DFT results

When BaNa4As2 (R-3m) is calculated with PBEsol+D3(BJ), the volume is 25.0 Å^3/atom. When Tc2Ca2CP2 (C2/m) is calculated with r²SCAN, the volume is 17.7 Å^3/atom. We ran r²SCAN on CuAgAsS4 (I-4) and found that its volume is 22.6 Å^3/atom. When Al5PdY3 (P-62m) is calculated with r2SCAN+SOC, the volume is 20.6 Å^3/atom. We ran HSE on GaAlMg5Ca (C2/c) and found that its volume is 23.7 Å^3/atom. When PtMo2VSe8 (P2/m) is calculated with rev-vdW-DF2, the volume is 20.7 Å^3/atom. We ran GGA-PBEsol on Ti5Rh3 (Im-3m) and found that its volume is 14.6 Å^3/atom. We ran SevenNet-l3i5 (machine-learned potential) on V6CrFe (Cmmm) (at 5 GPa) and found that its volume is 12.4 Å^3/atom. When In5AlP4As2 (P3m1) (+1.6% biaxial strain in the (0001) plane) is calculated with HSE, the volume is 26.3 Å^3/atom. We ran r2SCAN+U on Sr4Fe3O10 (P-1) and found that its volume is 13.9 Å^3/atom. We ran DFT-LDA on BSe (F-43m) and found that its volume is 14.2 Å^3/atom. We ran DFT-LDA on Cd2SeTe (Pmmn) and found that its volume is 24.2 Å^3/atom.